Simulation summary

r²SCAN+rVV10 run on barium ruthenium silver nitride (Ba2RuAgN) in P4/mmm finished: energy above hull = 50 meV/atom, cohesive energy = 4.21 eV/atom, states at Fermi level = 0.41 per eV per atom, unenhanced Sommerfeld coefficient = 4.80 mJ/(mol K²), density = 6.62 g/cm³
PBEsol+DMFT run on Sc-Ir-Co-Ga compound ScIrCoGa in F-43m finished: electronic heat capacity coefficient γ = 2.156 mJ/(mol K²)
r²SCAN run on V-Pd-Bi compound VPd15Bi4 in P4/mmm finished: energy above hull = 24 meV/atom, cohesive energy = 3.99 eV/atom, states at Fermi level = 0.58 per eV per atom, unenhanced Sommerfeld coefficient = 27.4 mJ/(mol K²), density = 12.32 g/cm³, formation energy with spin-orbit coupling = -0.180 eV/atom
r²SCAN run on Hf-Rh-Au compound Hf2RhAu in P4/mmm finished: energy above hull = 120 meV/atom, cohesive energy = 6.05 eV/atom, states at Fermi level = 0.77 per eV per atom, unenhanced Sommerfeld coefficient = 7.20 mJ/(mol K²), density = 14.9 g/cm³, formation energy with spin-orbit coupling = -0.669 eV/atom
PET-OMAD-S (machine-learned potential) run on alpha-SrSi2 finished: lowest optical phonon at the zone centre (negative if imaginary) = 60.78 cm⁻¹, mean linear thermal expansion coefficient at 300 K = 9.168 10⁻⁶/K, mean Grüneisen parameter at 300 K = 0.978, heat capacity at constant pressure at 300 K = 67.95 J/(mol K), entropy at 298.15 K = 89.76 J/(mol K)
r²SCAN run on calcium platinum silicide (Ca2PtSi) in Amm2 finished: energy above hull = 52 meV/atom, cohesive energy = 4.48 eV/atom, states at Fermi level = 0.54 per eV per atom, unenhanced Sommerfeld coefficient = 5.08 mJ/(mol K²), density = 5.13 g/cm³, formation energy with spin-orbit coupling = -0.838 eV/atom
r²SCAN run on Zn-alloyed Ni3In7 (Zn site fraction 2/6 on the Ni sublattice) finished: volume change on forming from the elements = -6.48 %, heat of formation = -0.0924 eV/atom, energy above competing phases = 0.038 eV/atom
r²SCAN run on La2CoAl4Ge2 in I4/mmm finished: energy above hull = 33 meV/atom, cohesive energy = 4.50 eV/atom, states at Fermi level = 0.27 per eV per atom, unenhanced Sommerfeld coefficient = 5.67 mJ/(mol K²), density = 5.41 g/cm³
r²SCAN run on Hf2TiSiO8 in I-4m2 finished: mean linear thermal expansion coefficient at 300 K = 2.839 10⁻⁶/K, mean Grüneisen parameter at 300 K = 0.752, heat capacity at constant pressure at 300 K = 211.8 J/(mol K), entropy at 298.15 K = 208.3 J/(mol K)
r²SCAN run on V-W compound V3W in Immm finished: energy above hull = 4 meV/atom, cohesive energy = 5.54 eV/atom, states at Fermi level = 1.27 per eV per atom, unenhanced Sommerfeld coefficient = 11.96 mJ/(mol K²), density = 10.05 g/cm³, formation energy with spin-orbit coupling = -0.039 eV/atom
PBEsol run on MgCd3As8 in C222 finished: mean linear thermal expansion coefficient at 300 K = 7.188 10⁻⁶/K, mean Grüneisen parameter at 300 K = 0.573, heat capacity at constant pressure at 300 K = 285.1 J/(mol K), entropy at 298.15 K = 459.6 J/(mol K)
r²SCAN run on Nb2NiRh2 in C2/m finished: energy above hull = 81 meV/atom, cohesive energy = 6.02 eV/atom, states at Fermi level = 0.85 per eV per atom, unenhanced Sommerfeld coefficient = 10.05 mJ/(mol K²), density = 10.12 g/cm³